DFT results

formula & symmetry & system & functional & remark & result \\
\hline
α-quartz silica & - & pair made of a substitutional aluminum impurity at the silicon site and a sodium interstitial defect & r2SCAN & - & transition level above valence band (+1/0) -0.05 eV \\
Sr$_{4}$O(SeO$_{3}$)Se$_{2}$ & Pm, monoclinic & hydrogen interstitial defect & DD-RSH-CAM & - & transition level above valence band (+1/-1) 3.06 eV; transition level below conduction band (+1/-1) 1.13 eV \\
Cd$_{3}$BeS$_{4}$ & P$\bar{4}$3m, cubic & substitutional lithium impurity at the beryllium site & r²SCAN with HSE06 band edges & further charges may be stable & transition level above valence band (+1/-1) 0.28 eV; transition level below conduction band (+1/-1) 2.47 eV \\
BiRuSe & P2$_{1}$/c, monoclinic & substitutional chlorine impurity at the selenium site & HSE06 & further charges may be stable & transition level above valence band (+1/0) 0.82 eV; transition level below conduction band (+1/0) 0.13 eV \\
ordered GeSe$_{0.25}$S$_{0.75}$ & P$\bar{1}$, triclinic & substitutional neodymium impurity at the germanium site, lattice site 2i, frac. coords [0.38, 0.25, 0.88] & HSE06 & further charges may be stable; 4f levels left out & transition level above valence band (+1/0) 1.63 eV; transition level below conduction band (+1/0) 0.01 eV \\
ordered Mg$_{0.5}$Zn$_{0.5}$Se & P3m1, trigonal & hydrogen interstitial defect & r²SCAN+rVV10 with HSE06 band edges & - & transition level above valence band (+1/-1) 1.62 eV; transition level below conduction band (+1/-1) 1.15 eV \\
BiSb$_{7}$Te$_{12}$ & C2/m, monoclinic & bismuth self-interstitial & HSE06 & further charges may be stable & transition level above valence band (+3/+2) 0.48 eV; transition level below conduction band (+3/+2) 0.00 eV; transition level above valence band (+2/+1) 0.48 eV; transition level below conduction band (+2/+1) 0.00 eV; transition level above valence band (+1/0) 0.48 eV; transition level below conduction band (+1/0) 0.00 eV \\
TbPO$_{4}$ (terbium phosphate) & I4$_{1}$/amd, tetragonal & substitutional manganese impurity at the terbium site & r²SCAN with HSE06 band edges & 4f levels left out & transition level above valence band (+1/0) 0.73 eV; transition level below conduction band (+1/0) 7.14 eV; transition level above valence band (0/-1) 1.68 eV; transition level below conduction band (0/-1) 6.20 eV; transition level above valence band (-1/-4) 7.56 eV; transition level below conduction band (-1/-4) 0.32 eV \\
Mg4ZnSe5 & R3m & Zn vacancy & r²SCAN+rVV10 with HSE06 band edges & further charges may be stable & transition level above valence band (-1/-2) 1.84 eV; transition level below conduction band (-1/-2) 1.21 eV \\
calcium metagermanate perovskite & Pnma, orthorhombic & substitutional fluorine impurity at the oxygen site, Wyckoff 4c, x = 0.49, y = 0.25, z = 0.57 & r²SCAN with HSE06 band edges & - & transition level above valence band (+1/0) 3.86 eV; transition level below conduction band (+1/0) 0.02 eV \\
amorphous O$_{66.67}$Ti$_{33.33}$ & - & substitutional bismuth impurity at the titanium site, site-to-site average & HSE06 & this method failed its lab check; a learned potential made the glass; the carrier often lies away from the defect & transition level above valence band (-1/-2) 3.63 eV; transition level below conduction band (-1/-2) 0.61 eV \\
rutile tin dioxide & - & substitutional gallium impurity at the tin site & HSE06 & - & transition level above valence band (+1/0) 0.36 eV; transition level below conduction band (+1/0) 2.48 eV; transition level above valence band (0/-1) 0.68 eV; transition level below conduction band (0/-1) 2.16 eV \\
amorphous N$_{40}$O$_{20}$Si$_{40}$ & - & substitutional scandium impurity at the silicon site, site-to-site average & r2SCAN & the same calculation in HSE06 failed its lab check in oxides; a learned potential made the glass & transition level above valence band (0/-1) 0.38 eV \\
Y$_{2}$Mo$_{3}$O$_{12}$ (yttrium molybdate) & Pba2, orthorhombic & hydrogen interstitial defect & HSE06 & - & transition level above valence band (+1/0) 4.08 eV; transition level below conduction band (+1/0) 0.96 eV; transition level above valence band (0/-1) 4.78 eV; transition level below conduction band (0/-1) 0.25 eV \\
β-Ga2O3 & C2/m & interstitial Pd & r²SCAN with HSE06 band edges & further charges may be stable & transition level above valence band (+4/+2) 1.26 eV; transition level below conduction band (+4/+2) 2.92 eV; transition level above valence band (+2/+1) 2.08 eV; transition level below conduction band (+2/+1) 2.10 eV; transition level above valence band (+1/0) 2.69 eV; transition level below conduction band (+1/0) 1.49 eV \\
ZnAlPSe & R3m, rhombohedral & aluminum on the zinc site & r²SCAN with HSE06 band edges & further charges may be stable & transition level above valence band (+1/-1) 2.84 eV; transition level below conduction band (+1/-1) 0.07 eV \\
AgNb3O8 & Ibam & C on O's site, site 8j at 0.01 0.17 0 & HSE06 & further charges may be stable & transition level above valence band (+4/+2) 2.22 eV; transition level below conduction band (+4/+2) 0.82 eV; transition level above valence band (+2/-2) 2.26 eV; transition level below conduction band (+2/-2) 0.78 eV \\
C-type scandium oxide & - & oxygen–scandium divacancy & r2SCAN & - & transition level above valence band (-1/-2) 3.83 eV; transition level above valence band (-2/-3) 4.62 eV \\
Ba2AgSb & Fm-3m & Ag vacancy & r²SCAN+rVV10 with HSE06 band edges & - & transition level above valence band (+1/0) 0.47 eV; transition level below conduction band (+1/0) 0.00 eV \\
NaAu(IO3)4 & P1 & F on O's site, site 1a at 0.85 0.34 0.55 & r²SCAN with HSE06 band edges & - & transition level above valence band (+1/0) 2.60 eV; transition level below conduction band (+1/0) 1.00 eV; transition level above valence band (0/-1) 2.88 eV; transition level below conduction band (0/-1) 0.72 eV \\
AgGaTe2 & I-42d & Si on Ga's site & r²SCAN+rVV10 with HSE06 band edges & further charges may be stable & transition level above valence band (+1/-1) 1.12 eV; transition level below conduction band (+1/-1) 0.12 eV \\
monoclinic HfO2 & P21/c & Y on Hf's site next to a vacancy of O & PBE0 & - & transition level above valence band (+1/0) 4.26 eV; transition level above valence band (0/-1) 4.89 eV; transition level above valence band (-1/-2) 5.98 eV \\
ecandrewsite (zinc metatitanate) & - & substitutional aluminum impurity at the titanium site & r²SCAN with HSE06 band edges & - & transition level above valence band (+1/0) 0.78 eV; transition level below conduction band (+1/0) 3.99 eV; transition level above valence band (0/-1) 0.84 eV; transition level below conduction band (0/-1) 3.93 eV \\
KLaTe$_{2}$ & R$\bar{3}$m, rhombohedral & substitutional magnesium impurity at the lanthanum site & r²SCAN+rVV10 with HSE06 band edges & - & transition level above valence band (0/-1) 0.55 eV; transition level below conduction band (0/-1) 1.65 eV \\
K$_{2}$HfH$_{6}$ & P$\bar{6}$2m, hexagonal & hydrogen self-interstitial & r²SCAN with HSE06 band edges & - & transition level above valence band (+1/-1) 2.86 eV; transition level below conduction band (+1/-1) 2.03 eV \\
half-Heusler zirconium nickel tin & F$\bar{4}$3m, cubic & hydrogen interstitial defect & r²SCAN with HSE06 band edges & - & transition level above valence band (+1/0) 0.57 eV; transition level below conduction band (+1/0) 0.01 eV \\
YSiSe$_{3}$ & P2$_{1}$/c, monoclinic & vacant selenium site, site multiplicity 4, Wyckoff letter e, coordinates 0.28 0.69 0.93 & HSE06 & further charges may be stable & transition level above valence band (+2/0) 0.78 eV; transition level below conduction band (+2/0) 1.94 eV; transition level above valence band (0/-2) 2.25 eV; transition level below conduction band (0/-2) 0.47 eV; transition level above valence band (-2/-4) 2.50 eV; transition level below conduction band (-2/-4) 0.22 eV \\
Sr2NdTaO6 & P21/c & Sr vacancy & r²SCAN with HSE06 band edges & 4f levels left out & transition level above valence band (-1/-2) 1.28 eV; transition level below conduction band (-1/-2) 3.99 eV \\
NaCuZrS3 & Cmcm & Mg on Cu's site & DD-RSH-CAM & further charges may be stable & transition level above valence band (+1/0) 1.73 eV; transition level below conduction band (+1/0) 0.01 eV \\
AgMg$_{2}$InSe$_{4}$ & I$\bar{4}$2m, tetragonal & hydrogen interstitial defect & HSE06 & - & transition level above valence band (+1/-1) 1.73 eV; transition level below conduction band (+1/-1) 0.48 eV \\
Dion–Jacobson layered perovskite CsBa$_{2}$Ta$_{3}$O$_{10}$ & - & oxygen self-interstitial & HSE06 & - & transition level above valence band (+2/+1) 0.65 eV; transition level below conduction band (+2/+1) 2.73 eV; transition level above valence band (+1/0) 1.51 eV; transition level below conduction band (+1/0) 1.87 eV; transition level above valence band (0/-2) 3.07 eV; transition level below conduction band (0/-2) 0.31 eV \\
ordered Hf$_{0.5}$Zr$_{0.5}$O$_{2}$ & Pc, monoclinic & pair made of a substitutional fluorine impurity at the oxygen site and a substitutional strontium impurity at the hafnium site, long-range-ordered alloy & r2SCAN & the host may rearrange around F_O–Sr_Hf(+2); the host may rearrange around F_O–Sr_Hf(+1) & transition level above valence band (+2/+1) -0.02 eV \\